compound & symmetry & theory & absorption threshold for vertical transitions at α = 1 μm⁻¹ [eV] & computed E_onset − Eg [eV] & absorption threshold for vertical transitions at α = 10 μm⁻¹ [eV] & direct-transition absorption coefficient α(589 nm) [per μm] & ideal PCE at 0.5 μm absorber thickness (direct transitions only) [%] \\
\hline
C₁₂H₁₀CdN₂O₄ & I4₁22, #98 & r²SCAN+rVV10 shifted to the HSE06 gap & 4.27 & 0.25 & 5.04 & 0.00 & 0.0 \\
Ca₂Al₃O₆F & P-1, #2 & r²SCAN shifted to the HSE06 gap & 6.77 & 0.46 & 7.39 & 0.00 & 0.0 \\